DFT results

[DFT-r2SCAN] half-Heusler FeTiTe(111) surface, no spin (remark: may be polar): γ_surf = 1.68 J/m2
[DFT-r2SCAN] trigonal LiPd₂Be₁₅(011̄1) surface (P3m1, trigonal): γ_surf = 2.09 J/m2
[r²SCAN+U] rhombohedral SrMnF₆(101̄0) surface (R3̄m, rhombohedral), F termination above 2 F and SrMn: γ_surf = 0.34 J/m2
[DFT-r2SCAN] beta-NaFeO2-type magnesium tin nitride(210) surface: γ_surf = 1.87 J/m2
[DFT-r2SCAN] NbPdGe (Pnma), (001) surface: γ_surf = 1.98 J/m2
[r²SCAN+rVV10] KAl2Br7 (P21/c), (010) surface, ending in 2 Br over KBr2: γ_surf = 0.10 J/m2
[DFT-PBEsol] orthorhombic CuBiO₃(100) surface (Pnma, orthorhombic), 9.9 Å film: γ_surf = 0.39 J/m2
[DFT (LDA)] tetragonal IrRh₈(001) surface (I4/mmm, tetragonal), 3.8 Å film (remark: doubtful: it includes the strain energy of another functional's geometry): γ_surf = 3.22 J/m2
[DFT-r2SCAN] orthorhombic LiCaSb(102) surface (Pnma, orthorhombic): γ_surf = 0.73 J/m2
[DFT-r2SCAN] triclinic BeGeSi₂₉N₄₀(010) surface (P1, triclinic): γ_surf = 2.74 J/m2
[DFT-r2SCAN] tetragonal RhAu₂Zn₃(001) surface (P4/mmm, tetragonal), a half layer of Zn termination above Au, Zn and Rh: γ_surf = 1.15 J/m2
[DFT-r2SCAN] orthorhombic FePd₄Pt₅(010) surface (Cmmm, orthorhombic): γ_surf = 1.74 J/m2